{"formula": "monoclinic ZnAs2", "xc": "r²SCAN", "volume of the unit cell [Å³]": 558.2, "number of atoms in the cell": 24}
{"formula": "TiNbRu4Rh2Al4", "sg": "C2/m", "xc": "MACE-MPA-0 (machine-learned potential)", "volume of the unit cell (24 atoms) [Å³]": 341.2}
{"formula": "NaLiCr2O7", "sg": "Cmcm", "xc": "r2SCAN+rVV10", "volume of the unit cell [Å³]": 714.1, "number of formula units Z": 4}
{"formula": "NbCr2C2 (niobium chromium carbide)", "sg": "R-3m", "xc": "HISS", "remark": "doubtful: the cell isn't fully relaxed", "volume of the unit cell (hexagonal axes) [Å³]": 151.8, "number of atoms in the cell": 15, "volume per atom [Å³]": 10.12}
{"formula": "Pb2ScBiO6", "sg": "Fm-3m", "xc": "SevenNet-0 (machine-learned potential)", "volume of the unit cell [Å³]": 585.7, "number of atoms in the cell": 40}
{"formula": "Dy2Zr2O7", "sg": "Fd-3m", "xc": "r²SCAN", "volume of the unit cell [Å³]": 1150, "number of formula units Z": 8, "volume per atom [Å³]": 13.07}
{"formula": "NiGe (nickel germanide)", "sg": "F-43m", "xc": "r²SCAN", "volume of the unit cell [Å³]": 145.7, "number of atoms in the cell": 8}
{"formula": "Sc6Te3S2", "sg": "C2", "xc": "HSE", "volume of the unit cell (Z = 2) [Å³]": 509.0, "volume per atom [Å³]": 23.14}
{"formula": "MgAlF5·2H2O", "sg": "Imma", "xc": "r²SCAN", "volume of the unit cell [Å³]": 476.3, "number of formula units Z": 4, "volume per atom [Å³]": 9.160}
{"formula": "SrPbS2 (strontium lead sulfide)", "sg": "P4/mmm", "xc": "r2SCAN+rVV10", "volume of the unit cell (4 atoms) [Å³]": 106.8}
{"formula": "CdSbSe2I", "sg": "C2/m", "xc": "HSE", "volume of the unit cell [Å³]": 596.5, "number of formula units Z": 4, "volume per atom [Å³]": 29.82}
{"formula": "In3P2As", "sg": "P3m1", "xc": "GGA-PBE", "volume of the unit cell (6 atoms) [Å³]": 163.7}
{"formula": "Ti3Ge", "sg": "I4/mmm", "xc": "WC", "volume of the unit cell (Z = 2) [Å³]": 125.6}
{"formula": "LaNi2AsN", "sg": "Cmcm", "xc": "SevenNet-l3i5 (machine-learned potential)", "volume of the unit cell (Z = 4) [Å³]": 295.4}
{"formula": "AgTlTe2 (silver thallium telluride)", "sg": "I-42d", "xc": "r²SCAN", "volume of the unit cell [Å³]": 564.0, "number of atoms in the cell": 16}
{"formula": "SrPbO3 (strontium lead oxide)", "sg": "R-3", "xc": "r²SCAN", "volume of the unit cell (hexagonal axes) [Å³]": 477.9, "number of atoms in the cell": 30}
{"formula": "RbO (rubidium oxide)", "sg": "Immm", "xc": "RPBE", "volume of the unit cell [Å³]": 200.8, "number of atoms in the cell": 8}
{"formula": "NaRuO3 (sodium ruthenium oxide)", "sg": "Pnma", "xc": "r²SCAN", "volume of the unit cell (Z = 4) [Å³]": 212.6}
{"formula": "Sr2Sb2O5", "sg": "C2/m", "xc": "HSE", "volume of the unit cell (18 atoms) [Å³]": 330.8}
{"formula": "PbVO2(SeO3)F", "sg": "Pbca", "xc": "vdW-DF-cx", "volume of the unit cell [Å³]": 1030, "number of atoms in the cell": 72, "volume per atom [Å³]": 14.31}
{"formula": "LiMnPdGe (lithium manganese palladium germanide)", "sg": "F-43m", "xc": "r²SCAN", "volume of the unit cell (16 atoms) [Å³]": 225.4, "volume per atom [Å³]": 14.09}
{"formula": "Cs2MgH4", "sg": "I4/mmm", "xc": "PET-OMat-S+D3(BJ) (machine-learned potential)", "volume of the unit cell [Å³]": 264.3, "number of formula units Z": 2}
{"formula": "PrPt2", "sg": "Fd-3m", "xc": "revPBE", "volume of the unit cell (24 atoms) [Å³]": 488.6, "volume per atom [Å³]": 20.36}
{"formula": "ZrTa2Si6 (zirconium tantalum silicide)", "sg": "C222", "xc": "GGA-PBE", "volume of the unit cell (Z = 2) [Å³]": 274.7, "volume per atom [Å³]": 15.26}